With PET-MAD-S 1.6 (machine-learned potential), we obtain for GaAl2B2P5 (R3m) a lowest optical phonon frequency at Γ (imaginary shown as negative) of 76.18 cm^-1, a Tr(κL)/3 at 300 K of 35.81 W m⁻¹ K⁻¹, a 300 K lattice thermal conductivity (LTC) transverse to the c axis of 42.90 W m⁻¹ K⁻¹ and an isotopically pure lattice thermal conductivity κ_pure at 300 K, averaged over x, y and z of 36.84 W m⁻¹ K⁻¹.

Calculations on InGa6P4Sb3 (Cm) (+0.5% uniaxial strain along [010]) with DFT (PBEsol) yield a volume of 24.1 A^3/atom.

Calculations on K2B4O5(OH)4·H2O (P-1) with r²SCAN shifted to the HSE06 gap yield a RI (long-wavelength limit) of 1.50, an optical permittivity ε_opt of 2.26, a 589 nm refractive index of 1.51, a Δn(λ → ∞) of 0.046, a birefringence value (Δn) at λ = 589 nm of 0.047 and an Abbe number Vd of 89.

With r²SCAN with spin–orbit coupling, we obtain for AgIn(HPO4)2 (P21/c) a valence-band spin splitting of 0.00 meV, a k-linear spin-splitting coefficient of the valence band of 0.00 eV Å, a CB spin splitting of 0.00 meV and a conduction band spin splitting parameter αc of 0.00 eV Å.

With DFT (r2SCAN), we obtain for Ca6IrPt (P-31c) an interband imaginary permittivity ε″ at 0.5 eV of 62, an interband imaginary permittivity ε″ at 0.75 eV of 35, an interband imaginary permittivity ε″ at 1 eV of 32, an interband imaginary permittivity ε″ at 1.25 eV of 23, an interband imaginary permittivity ε″ at 1.5 eV of 15 and an interband imaginary permittivity ε″ at 2 eV of 7.9.

Calculations on Cs3Mn2SnBr9 (P-3m1) with r²SCAN+U+rVV10 yield a maximum sphere-projected spin moment of 4.52 μ_B.

With DFT (r2SCAN), we obtain for CdGaSbSe (R3m) a hole effective mass (harmonic mean over directions) of 0.097 m_0, a G_Hill of 24.74 GPa, a modulus of elasticity (Hill average) of 64.07 GPa, an elastic stiffness constant C11 of 89.67 GPa and an elastic stiffness constant C12 of 33.43 GPa.

With r²SCAN+U, we obtain for huntite-type NdFe3(BO3)4 an elastic shear modulus of 56 GPa and a Young's modulus E of 152 GPa.

With DFT (r2SCAN), we obtain for BaPt4In4 (P42/nmc) a plasma frequency ωp of 4.01 eV, an rms band velocity at the Fermi level of 5.50 ×10⁵ m/s, a ρ0λ product of 18.6 ×10⁻¹⁶ Ω m², a plasma frequency along the direction where it is lowest of 3.66 eV, a maximum plasma frequency of 4.18 eV and a ρ × λ (best axis) of 17.4 ×10⁻¹⁶ Ω m².

With PET-OMat-S (machine-learned potential), we obtain for SrLuFe2O5 (P4/mmm) a G_Hill of 59.20 GPa, a modulus of elasticity (Hill average) of 152.4 GPa, an elastic stiffness constant C11 of 233.1 GPa, an elastic stiffness constant C12 of 150.8 GPa, an elastic stiffness constant C13 of 63.85 GPa and an elastic stiffness constant C33 of 136.6 GPa.

With DFT (r2SCAN), we obtain for YCoAl5 (P4/mmm) a theoretical density of 3.94 g/cm3, an energy relative to the most stable decomposition products of 13 meV per atom, a cohesive energy Ec of 4.28 eV/atom and a density of states at the Fermi level of 0.26 per eV per atom.

With r²SCAN+rVV10 shifted to the HSE06 gap, we obtain for KIBr4 (I4/mcm) a computed absorption onset relative to the band gap of 0.12 eV, a direct optical absorption onset E_onset at 10 μm⁻¹ of 2.80 eV, an optical absorption coefficient for vertical transitions at a wavelength of 589 nm of 0.00 per μm and an ideal solar cell efficiency η (thickness L = 0.5 μm, direct absorption) of 9.0 %.

Calculations on Mg31NiO32 (Pm-3m) with r²SCAN+U yield a nearest-neighbour bond length d(Mg–O) of 2.09 Å and a nearest-neighbour bond length d(Ni–O) of 2.11 Å.

With DFT (r2SCAN), we obtain for Sr2Ag4Zn5 (Fmmm) a DOS at EF of 0.49 per eV per atom.

With DFT (r2SCAN), we obtain for CaPdF4 (P21/c) a main component Vzz of the EFG tensor at Ca of 3.93 ×10²¹ V/m², an asymmetry parameter η of the Ca EFG tensor of 0.38, a size of the Ca NMR quadrupolar coupling CQ of 3.88 MHz and a highest nuclear quadrupole resonance frequency of calcium of 0.819 MHz.

With r²SCAN+rVV10, we obtain for amorphous Ta35La34Hf31 oxide (remark: a learned potential made the glass) a minimum thermal conductivity at 300 K (Cahill-Pohl model) of 0.77 W m⁻¹ K⁻¹, a Cahill–Pohl κ_min in the high-temperature limit of 0.83 W m⁻¹ K⁻¹, a longitudinal acoustic velocity of 4.36 km s⁻¹ and a transverse sound velocity vt of 2.19 km s⁻¹.